r2SCAN predicts that SrSn3Se4 (Pm) has a refractive index with the optical electric field at polar angle 5° from the z-axis and azimuthal angle 180° from the x-axis of 3.380, a refractive index with the optical electric field at polar angle 85° from the z-axis and azimuthal angle 0° from the x-axis of 3.673 and a refractive index n_b (E ∥ b) of 3.886.

r2SCAN predicts that La₁₂YCo₇ (R-3) has a net magnetic moment μ of 0.0 μB per atom.

PBEsol predicts that Al2Sc3N5 (C2/m) has an electron band mass of 0.30 m_e.

r2SCAN gives FeNiPd (I4mm) an unscreened free-carrier plasma energy ħω_p of 6.54 eV, a lowest principal unscreened plasma frequency of 5.68 eV, a Q_LSP (−ε′/ε″) at 633 nm of 0.44, a solar absorptance at zero transmittance of 31 %, a light transmittance τ_v of a 10 nm layer of 20 % and an energy width ΔE of the hyperbolic window of 0.00 eV.

r2SCAN gives Nb₆AlTe (Pm-3) a number of electrons in occupied 5p states per Te atom of 3.9 and a band center ε_5p − E_F of occupied Te states of -5.43 eV.

r2SCAN+rVV10 gives a two-dimensional structure of MnPtSe₄ (C2/m) (2 monolayers) (remark: not the ground state) a cleaving energy of 0.4 J m⁻².

r2SCAN gives LiEuAs (Pnma) a calculated full band gap of the gapped spin channel of 1.53 eV.

HSE06+SOC predicts that electrons in LuAlO3 (Imma) has a peak τ-scaled power factor σS²/τ at 300 K of 3.4 ×10¹⁰ W/(m K² s), a peak τ-scaled power factor σS²/τ at 600 K of 9.6 ×10¹⁰ W/(m K² s) and a peak τ-scaled power factor σS²/τ at 900 K of 17 ×10¹⁰ W/(m K² s).

PBEsol predicts that VCu7 (Fm-3m) (remark: without LO-TO splitting) has a maximum zone-center phonon frequency (no LO-TO splitting) of 285 cm^-1.

r2SCAN+DMFT at 600 K with a fixed double counting predicts that Ba2NiZn (R3m) (double counting: fixed, bands: r2scan, kelvin: 600) has a proportion of states on the magnetic ions at the poorer edge of the DMFT band gap, defined as 0 if the gap is absent or set by a broad band of 0.00 %.

HSE12s gives RhCu5 (Cmmm) a lowest optical-branch frequency at the BZ center (negative for an imaginary mode) of 138.7 cm^-1.

phonons alone in r2SCAN, at 300 K predicts that YZr₃N₄ (Cmmm) (spin-orbit: if heavy) has an intrinsic (phonon-limited) resistivity ρ at 300 K of 17.64 μΩ-cm and an electron λ_mfp (300 K, r2SCAN, any SOC correction applied) of 5.7 nm.

r2SCAN gives La₂Ga₆Sn (P-3m1) a density of states at the Fermi energy including spin-orbit interaction of 0.37 per eV per atom.

r2SCAN with HSE06 band edges gives In vacancy in InAl2P3 (Cc) (in the growth that favours it most) (remark: further charges may be stable) a formation energy at the VBM for charge state +1 of 2.25 eV, a formation energy at the VBM for charge state 0 of 3.98 eV, a formation energy at the VBM for charge state -1 of 4.83 eV, a formation energy at the VBM for charge state -2 of 6.13 eV and a formation energy at the VBM for charge state -3 of 7.82 eV.

LC-ωPBE gives Ga₂Se₂S₃ (Cm) (remark: doubtful: it includes the strain energy of another functional's geometry) a ΔH_mix relative to Ga₂Se₅ (I4/m) and Ga₂S₅ (I4/m) of -93.85 meV/atom.

r2SCAN predicts that Ti3GaN (Cmcm) has a Δ_SC of 0.041 meV, a London penetration depth λ_L of 62 nm, a coherence length of 1300 nm, a Sommerfeld constant γ including the electron-phonon factor (1 + λ) of 9.1 mJ/(K² mol of formula units), a spin-summed Fermi-level DOS of 0.56 per eV per atom and an ω_p of 3.7 eV.

r2SCAN gives K₆SrO₄ (P6₃mc) an electron band mass of 0.55 m_e.

PBEsol gives LaCoP (I4₁md) ((001)-plane biaxial strain: +1.6%, cell clamped out of plane) a lowest optical-branch frequency at the BZ center (negative for an imaginary mode) of 76.30 cm^-1.

r2SCAN+rVV10 gives BaPdTe (P-6m2) a convex hull distance ΔE_hull of 50 meV/atom, a cohesive energy of 4.42 eV/atom, a mass per unit volume of 7.12 g/cc and a formation energy per atom including spin-orbit coupling of -1.350 eV/atom.

r2SCAN+rVV10 with HSE06 band edges predicts that an I atom occupying a Se lattice site in barium triselenide (BaSe₃) (P-42₁m) (at (0.19, 0.69, 0.48) on a 4e lattice site) has a free-to-bound emission linewidth at 300 K (hole capture in charge state 0) of 0.36 eV.

r2SCAN+rVV10 gives Ba₂AlZrS₅ (Cmc2₁) a degree of spin polarization of the current of 9 %.

r2SCAN+rVV10 gives Co2NbSe3 (P21/m) an average Bader volume of Co of 12.0 Å³, an average Bader volume of Nb of 13.4 Å³ and an average Bader volume of Se of 27.0 Å³.

r2SCAN+SOC predicts that holes in the valence band of DyIr₃B₂ (P6/mmm) (remark: The undoped crystal's own electrons and holes change the coefficient by 10 μV/K or more up to 10²¹ per cm³ at 300 K, up to 10²¹ at 600 K and up to 10²¹ at 900 K, and the second set's often at heavier doping and lower temperature too. Those values, of which some even have their sign reversed, hang on the overlap, and on giving electrons and holes the same relaxation time. r2SCAN can close a real gap. In the DFT code and without spin-orbit coupling, HSE06 gives these bands no gap) has a Seebeck coefficient α for a doping density of 1e+18/cm³ at 300 K of -11 uV/K, a Seebeck coefficient α for a doping density of 1e+19/cm³ at 300 K of -11 uV/K, a Seebeck coefficient α for a doping density of 1e+20/cm³ at 300 K of -11 uV/K and a Seebeck coefficient α for a doping density of 1e+21/cm³ at 300 K of -9 uV/K.

r2SCAN gives L12 Pd₃Sn (Pm-3m) a binding energy per atom relative to free atoms of 4.37 eV/atom.

r2SCAN gives PdPt₄Se₈ (R-3m) a real permittivity ε′ at 633 nm of 6.1 and an imaginary dielectric function ε_2(633 nm) of 16.

HSE06+SOC gives LiBaSb (P6₃/mmc) a S_undoped(600 K) with DOS scattering of 550 uV/K and a S_undoped(900 K) with DOS scattering of 374 uV/K.

HSE06 predicts that HoCuPb (P6₃mc) has an intrinsic a-axis thermopower at 300 K of -10 uV/K, an intrinsic a-axis thermopower at 600 K of -19 uV/K, an intrinsic a-axis thermopower at 900 K of -26 uV/K, a thermoelectric power of the undoped crystal parallel to the c axis at 300 K of -11 uV/K, a thermoelectric power of the undoped crystal parallel to the c axis at 600 K of -21 uV/K and a thermoelectric power of the undoped crystal parallel to the c axis at 900 K of -28 uV/K.

r2SCAN gives Sc₂Mo₄Si₅ (Ibam) a volume-specific absorption cross-section σ_abs/V of a small sphere in H₂O (400–700 nm) of 10 μm²/μm³ and a volume-specific absorption cross-section σ_abs/V of a small sphere in H₂O (700–1350 nm) of 4.0 μm²/μm³.

r2SCAN+rVV10 with HSE06 band edges gives a Na atom occupying a Ba lattice site in Ba₃P₂Se₈ (P2₁/c) (4e (0.42, 0.52, 0.33), under optimal growth conditions for forming this defect) an E_form (E_F at midgap) of 0.26 eV.

HSE06 gives Zn₂VO₄ (P4₁22) a highest V on-site moment magnitude within atom-centered spheres of 0.79 Bohr magnetons.

r2SCAN gives Rh5Pt3 (Cmmm) a reflectance at 450 nm of 77 %, a reflectance at 550 nm of 80 %, a reflectance at 633 nm of 81 % and a reflectance at 650 nm of 81 %.

HSE06 predicts that K₃Mn₂Br₅Cl₂ (I4/mmm) has a calculated energy gap of 4.7 eV.